First-principles data

compound & space group & theory & remark & result \\
\hline
ZrSn$_{2}$GeS$_{4}$Se$_{4}$ & C2 & PBEsol & - & unit cell volume 676.8 Å³; number of formula units Z 2 \\
Cs$_3$Na$_2$ZrAs$_3$ & C2/m, No. 12 & PBE & - & conventional cell volume 1270 Å³; number of atoms in the cell 36 \\
SrPbO$_3$ & R$\bar{3}$, No. 148 & HSE06 & - & cell volume V (hexagonal axes, Z = 6) 473.1 Å³ \\
CrC6O6 & Pnma & MS2 & - & unit cell volume 875.2 Å³; number of atoms in the cell 52 \\
Rb$_2$TlBiCl$_6$ & Fm$\bar{3}$m, No. 225 & PBE & - & conventional cell volume 1539 Å³; number of atoms in the cell 40 \\
S & P3121 & PBE & - & volume of the conventional unit cell (3 atoms) 76.97 Å³ \\
InAlPSb & Pmmm & PET-OMAD-S (machine-learned potential) & - & unit cell volume 83.06 Å³; number of atoms in the cell 4 \\
SrCoSi & P4/nmm, No. 129 & r2SCAN+rVV10 & - & cell volume V 134.9 Å³; number of atoms in the cell 6; volume per atom 22.49 Å³ \\
B33 TiNi & - & PET-MAD-S 1.6 (machine-learned potential) & - & conventional cell volume (Z = 4) 109.1 Å³ \\
Dy$_2$CuGa & P4/mmm, No. 123 & PBEsol & not the ground state & cell volume 84.07 Å³; number of atoms in the cell 4; volume per atom 21.02 Å³ \\
La$_{14}$Zn$_{10}$O$_{31}$ & Pm, No. 6 & r2SCAN+U & - & volume of the unit cell (55 atoms) 767.2 Å³ \\
TiTeF$_8$ & P2$_1$/c, No. 14 & r2SCAN+rVV10 & - & volume of the unit cell 556.0 Å³; number of formula units Z 4 \\
LaLuAl$_2$O$_6$ & I$\bar{4}$2m, No. 121 & PET-OMat-S (machine-learned potential) & - & conventional cell volume 211.8 Å³; number of atoms in the cell 20 \\
Sc$_2$TiO$_5$ & Pnma, No. 62 & r2SCAN & - & conventional cell volume 356.2 Å³; number of formula units Z 4; volume per atom 11.13 Å³ \\
ZnCN$_2$ & P6$_3$/mmc, No. 194 & HSE06 & - & cell volume 86.18 Å³; number of atoms in the cell 8 \\
PdBeSi & F$\bar{4}$3m, No. 216 & r2SCAN & - & unit cell volume (Z = 4) 170.5 Å³ \\
La$_4$GaSi$_3$ & Pmm2, No. 25 & r2SCAN & - & unit-cell volume (8 atoms) 212.2 Å³ \\
Tl$_2$CuCl$_2$Br$_2$ & I4/mmm, No. 139 & PBEsol & - & volume of the unit cell 364.2 Å³; number of atoms in the cell 14; volume per atom 26.01 Å³ \\
Ni$_3$Sn & Pmmn, No. 59 & PBEsol & - & cell volume V (8 atoms) 99.42 Å³ \\
HfZr3C4 & Cmmm & r2SCAN & - & volume of the conventional unit cell (16 atoms) 206.7 Å³ \\
HgGeN$_2$ & P3m1, No. 156 & MACE-MPA-0 (machine-learned potential) & - & unit cell volume (Z = 1) 57.07 Å³ \\
BaGe$_2$S$_5$ & P31m, No. 157 & r2SCAN+rVV10 & - & cell volume V (Z = 1) 193.0 Å³; volume per atom 24.13 Å³ \\
TeO$_3$ & Pm$\bar{3}$m, No. 221 & r2SCAN+rVV10 & - & unit-cell volume 53.08 Å³; number of formula units Z 1; volume per atom 13.27 Å³ \\
NaBiS2 & Fd-3m & r2SCAN & - & unit cell volume (Z = 16) 1524 Å³ \\
KScNb2O6 & I-42m & PBEsol & - & volume of the conventional unit cell 239.2 Å³; number of atoms in the cell 20 \\
CsCu$_2$Cl$_3$ & Cmcm, No. 63 & AM05 & doubtful: it relaxed to a cell whose proportions differ from the given one's by over 8% & unit-cell volume 621.3 Å³; number of atoms in the cell 24; volume per atom 25.89 Å³ \\
Ga$_3$Al$_3$NSb$_5$ & P3m1, No. 156 & PET-OMAD-S (machine-learned potential) & - & volume of the unit cell 309.3 Å³; number of formula units Z 1 \\
Ba$_2$HfO$_4$ & I4/mmm, No. 139 & r2SCAN & - & volume of the conventional unit cell 233.9 Å³; number of atoms in the cell 14 \\
Cd$_2$Si$_2$Bi$_3$Sb & C2, No. 5 & TM & doubtful: this method may have relaxed the cell to another structure than the given one & conventional cell volume 493.6 Å³; number of atoms in the cell 16; volume per atom 30.85 Å³ \\
MnZn$_2$CoSe$_4$ & P$\bar{4}$2m, No. 111 & r2SCAN & - & unit cell volume (8 atoms) 185.5 Å³; volume per atom 23.19 Å³ \\
Cd$_2$MnICl$_5$ & Cm, No. 8 & rVV10 & - & volume of the conventional unit cell (Z = 2) 480.9 Å³ \\
Cs$_2$Te & Pnma, No. 62 & MACE-MPA-0 (machine-learned potential) & - & volume of the conventional unit cell 643.1 Å³; number of formula units Z 4 \\